{"compound": "Lu(OH)2Cl", "space_group": "P2_1/m", "method": "DFT (PBE)", "unit-cell volume (Z = 2) [Å³]": 143.3, "volume per atom [Å³]": 11.94}
{"compound": "MgHgS2", "space_group": "R-3m", "method": "DFT (PBEsol)", "unit-cell volume (hexagonal axes) [Å³]": 286.2, "number of formula units Z": 3}
{"compound": "NiAs-type CrSb", "method": "SevenNet-l3i5 (machine-learned potential)", "unit cell volume [Å³]": 81.94, "number of formula units Z": 2, "volume per atom [Å³]": 20.48}
{"compound": "Sc4Ti2C3S3", "space_group": "C2/c", "method": "r2SCAN meta-GGA", "cell volume [Å³]": 685.4, "number of atoms in the cell": 48, "volume per atom [Å³]": 14.28}
{"compound": "ordered CdSe0.6Te0.4", "space_group": "R3m", "method": "N12", "volume of the conventional unit cell (hexagonal axes) [Å³]": 926.7, "number of atoms in the cell": 30, "volume per atom [Å³]": 30.89}
{"compound": "LaAlPb2", "space_group": "P-3m1", "method": "r2SCAN meta-GGA", "remark": "doubtful: this method may have relaxed the cell to another structure than the given one", "unit-cell volume [Å³]": 243.3, "number of atoms in the cell": 8, "volume per atom [Å³]": 30.42}
{"compound": "Ba4AsTe3", "space_group": "Pm-3m", "method": "DFT (PBEsol)", "volume of the conventional unit cell (8 atoms) [Å³]": 323.4}
{"compound": "TlRh3Te2", "space_group": "P6/mmm", "method": "r2SCAN meta-GGA", "unit cell volume (6 atoms) [Å³]": 124.2, "volume per atom [Å³]": 20.70}
{"compound": "Er6Ga2Al", "space_group": "Immm", "method": "r2SCAN+rVV10", "conventional cell volume (Z = 4) [Å³]": 915.1}
{"compound": "NaMgAlH6", "space_group": "P-31c", "method": "r2SCAN meta-GGA", "conventional cell volume (18 atoms) [Å³]": 196.4, "volume per atom [Å³]": 10.91}
{"compound": "wolframite-type ScNbO4", "space_group": "P2/c", "method": "MACE-MPA-0+D3(BJ) (machine-learned potential)", "conventional cell volume [Å³]": 141.9, "number of formula units Z": 2, "volume per atom [Å³]": 11.82}
{"compound": "Zn2GaAl3O8", "space_group": "R-3m", "method": "SevenNet-0 (machine-learned potential)", "unit-cell volume (hexagonal axes) [Å³]": 420.7, "number of formula units Z": 3, "volume per atom [Å³]": 10.02}